DFT results

cadmium oxyorthosilicate (P-43m, #215)
functional: r²SCAN
magnetization M: 0.00 Bohr magnetons per atom